Simulation summary

| Formula | Space group | Theory | Result |
|---|---|---|---|
| monoclinic FeNi$_{3}$Pd$_{6}$ | P2$_{1}$/m | r2SCAN | electrons per atom (filled shells, Fe 3d) 6.4; band centre from the Fermi level (filled shells, Fe 3d) -3.87 eV; electrons per atom (filled shells, Ni 3d) 8.7; band centre from the Fermi level (filled shells, Ni 3d) -2.05 eV; electrons per atom (filled shells, Pd 4d) 9.3; band centre from the Fermi level (filled shells, Pd 4d) -3.13 eV |
| hexagonal RbCa(CO$_{3}$)F | P-62m | HSE06 | theoretical band gap 6.20 eV |